Calculated properties

formula	space group	theory	remark	energy of mixing from Cs2CaI4 and Cs2CaCl4 in the I4/mmm structure [meV/atom]
Cs₂CaI₂Cl₂	I4/mmm, no. 139	vdW-DF3-opt2	doubtful: the cell and its end members may not have kept one structure	87.06